DFT results

RuBi₃Ag₂₀F₃₂ (I4̄, No. 82); HSEsol; density: 7.60 g/cm³; energy above competing phases: 37 meV/atom